Crystal; Space group; Case; Method; Remark; Result
argyrodite-type Ag7TaS6; Pc; substitutional Sr impurity at the Ag site, 2a site (0.83, 0.34, 0.57), most favorable growth conditions for the defect; r2SCAN with HSE06 band edges; -; formation energy with Fermi level in mid gap 0.60 eV
C16H18N2O3S; P-1; -; r2SCAN+rVV10; -; "electron density of states mass 8.9 m_e; effective density of conduction states at 300 K 6.7e+20 per cm³; distance to the next conduction band 0.06 eV; hole mass 17 m_e; hole density of states mass 9.3 m_e; effective density of valence states at 300 K 7.1e+20 per cm³"
Ga4BNP4; Cm; -; PBEsol; -; bulk modulus 106 GPa
La2Te5; Cmcm; -; r2SCAN+rVV10; -; states at the Fermi level 0.18 per eV per atom
MgZn5Se2Te4; P3m1; neutral Mg-on-Se antisite (site 2 of 2), 36-atom cell, from the pure elements; PBEsol; doubtful; formation energy 3.95 eV
CuIr5S8; F-43m; -; r²SCAN; -; "unscreened plasma energy of free electrons 1.23 eV; lowest plasmon 22.40 eV; sunlight absorbed by an opaque piece 59 %; daylight through a 10 nm film 43 %; mean interband ε2 from 800 to 2500 nm 22"
W3MoTe2Se6; P-6m2; -; r2SCAN and r2SCAN+rVV10; signs depend on the cell's orientation; electrons' part of the Pockels coefficient (r22) -0.06 pm/V
Tb(OH)2Cl; P21/m; -; r²SCAN; -; elastic constant (C46) 4.9 GPa
Cr(O2)F4; P-1; -; r2SCAN+rVV10 shifted to the HSE06 gap; -; "calculated onset above band gap 0.00 eV; onset of direct absorption at 10 per μm 0.78 eV; direct absorption at 589 nm 0.00 per μm"
P3121 BaZnO2(10-10) on P63/mmc WSe2(0001); -; -; r2SCAN+rVV10; -; "work of separation 0.410 J/m²; shortest distance across 2.71 Å; interface dipole 0.352 eV"
Ca2SiTe4; I-42m; -; PET-MAD-S 1.6 (machine-learned potential); -; lowest optical phonon at the zone centre (negative if imaginary) 11.17 cm⁻¹
Y2Zn5Ga; Cmcm; -; r²SCAN; -; "elastic constant (C44) 23.9 GPa; elastic constant (C55) 54.6 GPa; elastic constant (C66) 49.8 GPa"